Task: estimate the r2SCAN result for ScRu2 in Fd-3m.
Answer: slope of ln(magnetic moment) vs. ln(volume) 6.51 and incompressibility K 200 GPa

Task: estimate the r2SCAN result for orthorhombic SrMg2MoN4 in #31.
Answer: V/N 14.6 Å³ per atom

Q: What does PBEsol give for tetragonal WOs2Ni in #123 (on the lattice of WFe2Ni)?
A: The total magnetic moment per atom is 0.00 Bohr magnetons per atom.

Task: estimate the PBEsol result for orthorhombic VPd5 in #65.
Answer: V/N 14.2 Å³ per atom